DFT results

With DFT (r2SCAN), we obtain for Cr2Ga in I4/mcm (remark: doubtful: it relaxed to a cell whose proportions differ from the given one's by over 8%) a spectral reflectance at 589 nm of 53.44 %, an index of refraction at 589 nm of 4.353, an imaginary refractive index (589 nm) of 2.956, an index of refraction at 193 nm of 1.759 and an imaginary refractive index (193 nm) of 2.159.
With DFT-PBEsol, we obtain for Ni3Ag5Au4In4 in P-43m a spectral reflectance at 589 nm of 58.14 %, an index of refraction at 589 nm of 2.281 and an imaginary refractive index (589 nm) of 3.321.
Calculations on PtNi2Al3 in P4/mmm with DFT-PBEsol yield a spectral reflectance at 589 nm of 41.88 %, an index of refraction at 589 nm of 2.572, an imaginary refractive index (589 nm) of 2.223, an index of refraction at 193 nm of 1.825 and an imaginary refractive index (193 nm) of 2.087.
With DFT (LDA), we obtain for trigonal Se (shear strain of +4.5% between the [11-20] and [0001] directions) a spectral reflectance at 589 nm of 35.69 %, an index of refraction at 589 nm of 3.880, an imaginary refractive index (589 nm) of 0.564, an index of refraction at 193 nm of 2.352 and an imaginary refractive index (193 nm) of 1.268. In the lab, unstrained Se (trigonal, P3121) shows a refractive index of 2.8 (at 10600 nm, in the basal plane).
With DFT-PBEsol, we obtain for CoCrH6 in R-3 a spectral reflectance at 589 nm of 39.29 %, an index of refraction at 589 nm of 2.984, an imaginary refractive index (589 nm) of 1.946, an index of refraction at 193 nm of 1.840 and an imaginary refractive index (193 nm) of 1.831.
With DFT-PBEsol, we obtain for L12 TiAl3 (biaxially strained by -1.5% in the (001) plane) a spectral reflectance at 589 nm of 50.95 %, an index of refraction at 589 nm of 3.225, an imaginary refractive index (589 nm) of 2.906, an index of refraction at 193 nm of 0.811 and an imaginary refractive index (193 nm) of 3.165.
Calculations on Mn2FePtPd2 in P4mm (-1.5% axial strain in the [110] direction) with DFT-PBEsol (remark: not the ground state) yield a spectral reflectance at 589 nm of 55.18 %, an index of refraction at 589 nm of 2.878, an imaginary refractive index (589 nm) of 3.263, an index of refraction at 193 nm of 1.067 and an imaginary refractive index (193 nm) of 1.786.
With DFT (r2SCAN), we obtain for VPt in Pm-3m (remark: doubtful: two programs disagree under PBEsol) a spectral reflectance at 589 nm of 66.03 %, an index of refraction at 589 nm of 1.585, an imaginary refractive index (589 nm) of 3.461, an index of refraction at 193 nm of 1.436 and an imaginary refractive index (193 nm) of 2.268.